GGA-PBEsol predicts that PtPdSi in C2/m has a unit cell volume of 182.3 Å³, a number of formula units Z of 4 and a volume per atom of 15.20 Å³. EAM (force field) gives hexagonal AgAl in P-6m2, No. 187 (remark: doubtful: it relaxed to a cell whose proportions differ from the given one's by over 8%) a conventional cell volume (2 atoms) of 33.70 Å³. GGA-PBEsol gives polar orthorhombic O2Zr a unit-cell volume (Z = 4) of 134.8 Å³ and a volume per atom of 11.24 Å³. r²SCAN+D4 predicts that HP-Bi2O3 has a volume of the unit cell (20 atoms) of 313.4 Å³ and a volume per atom of 15.67 Å³. r²SCAN gives Al2SiSe in I-42d a unit-cell volume (Z = 4) of 373.9 Å³ and a volume per atom of 23.37 Å³. MACE-MPA-0 (machine-learned potential) gives Ti4CoAg in P4/mmm a conventional cell volume (Z = 1) of 95.00 Å³. r²SCAN gives orthorhombic AlCoCu14 in Amm2, No. 38 a unit cell volume (Z = 2) of 369.9 Å³. LDA predicts that Mg3La in Fm-3m has a conventional cell volume (16 atoms) of 394.6 Å³. LDA predicts that TaPd in P4/mmm has a unit-cell volume of 30.79 Å³ and a number of formula units Z of 1. r²SCAN predicts that Ca4Ir8P7 in P21/m has a cell volume V (Z = 2) of 639.9 Å³. r²SCAN+D3(BJ) predicts that orthorhombic CaMgO6Sn2 in Imm2, No. 44 has a volume of the unit cell of 236.5 Å³ and a number of formula units Z of 2. PET-MAD-S 1.6 (machine-learned potential) predicts that tetragonal ordered GaP0.5Sb0.5 in P-4m2, No. 115 has a conventional cell volume (4 atoms) of 97.27 Å³. LDA predicts that rhombohedral Se in R-3m, No. 166 has a conventional cell volume (hexagonal axes) of 140.3 Å³ and a number of atoms in the cell of 6. r²SCAN predicts that Y2Pd6B in R-3m has a unit cell volume (hexagonal axes) of 437.4 Å³ and a number of atoms in the cell of 27. MACE-MPA-0 (machine-learned potential) predicts that monoclinic Al7Cu in C2/m, No. 12 has a unit cell volume (16 atoms) of 252.3 Å³. r²SCAN gives triclinic BiCo2Cu2In2Sb in P1, No. 1 a volume of the unit cell of 137.5 Å³ and a number of formula units Z of 1. r²SCAN+rVV10 predicts that KB2F7 in C2 has a volume of the conventional unit cell (20 atoms) of 269.8 Å³. r²SCAN predicts that orthorhombic BaSnZr6 in Cmcm, No. 63 has a volume of the unit cell of 870.4 Å³ and a number of formula units Z of 4. B3LYP gives monoclinic S31SeSi16 in C2, No. 5 a volume of the conventional unit cell of 2314 Å³ and a number of formula units Z of 2. r²SCAN+rVV10 predicts that Pb2Cu2Cl7 in C2/m has a cell volume of 599.1 Å³ and a number of atoms in the cell of 22. PW91 gives vacancy-ordered double perovskite Cl6Cs2Pb a unit cell volume of 1258 Å³ and a number of atoms in the cell of 36. GGA-PBEsol gives orthorhombic NbSb2Ta in Imm2, No. 44 a conventional cell volume of 165.5 Å³ and a number of formula units Z of 2. r²SCAN gives rhombohedral F6InPa in R-3, No. 148 a conventional cell volume (hexagonal axes) of 488.2 Å³ and a number of formula units Z of 3. r²SCAN gives orthorhombic AlGa2N3 in Cmc21, No. 36 a unit-cell volume of 265.0 Å³ and a number of atoms in the cell of 24.